First-principles data

non-crystalline Si0.69Al0.13Zr0.12B0.06O0.97N0.62 by r2SCAN with HSE06's shift (remark: a learned potential made the glass) => calculated Tauc gap 3.904 eV, refractive index n at λ = 633 nm 1.821
non-crystalline Ti0.5Zr0.5O2 by r2SCAN with HSE06's shift (remark: a learned potential made the glass) => calculated Tauc gap 4.260 eV, refractive index n at λ = 633 nm 2.304
non-crystalline Si0.72Ca0.28O0.43N0.86 by r2SCAN with HSE06's shift (remark: a learned potential made the glass) => calculated Tauc gap 4.651 eV, refractive index n at λ = 633 nm 1.908
non-crystalline Te53Ge28Sb13Se6 by r2SCAN with HSE06's shift (remark: a learned potential made the glass; this method failed a lab check: Tauc gap, between like materials) => calculated Tauc gap 0.512 eV
amorphous Ta78Zn12Al10 oxide by r2SCAN with HSE06's shift (remark: a learned potential made the glass) => calculated Tauc gap 4.725 eV, refractive index n at λ = 633 nm 2.037
non-crystalline Al2O3-GeO2 (49.6 mol% GeO2, balance Al2O3) by r2SCAN with HSE06's shift (remark: a learned potential made the glass) => calculated Tauc gap 4.695 eV, refractive index n at λ = 633 nm 1.733
non-crystalline HfO2-BaO-Al2O3-Ta2O5 (20.2 mol% BaO, 9.5 mol% Al2O3 and 9.5 mol% Ta2O5, balance HfO2) by r2SCAN with HSE06's shift (remark: a learned potential made the glass) => calculated Tauc gap 5.225 eV, refractive index n at λ = 633 nm 1.965
amorphous As26Ge26Ga17Se31 by r2SCAN with HSE06's shift (remark: a learned potential made the glass; this method failed a lab check: Tauc gap, between like materials) => calculated Tauc gap 0.549 eV
non-crystalline La2O3-Nb2O5-TiO2 (25.6 mol% La2O3 and 24.8 mol% Nb2O5, balance TiO2) by r2SCAN with HSE06's shift (remark: a learned potential made the glass) => calculated Tauc gap 4.300 eV, refractive index n at λ = 633 nm 2.185
amorphous Sb60S23Te17 by r2SCAN with HSE06's shift (remark: a learned potential made the glass; this method failed a lab check: Tauc gap, between like materials) => calculated Tauc gap 0.571 eV
non-crystalline Si0.22Te0.78O2 by r2SCAN with HSE06's shift (remark: a learned potential made the glass) => calculated Tauc gap 3.561 eV, refractive index n at λ = 633 nm 2.051
non-crystalline Nb2O5-doped ZrO2 (12.4 mol% Nb2O5) by r2SCAN with HSE06's shift (remark: a learned potential made the glass) => calculated Tauc gap 4.51 eV, refractive index n at λ = 633 nm 2.204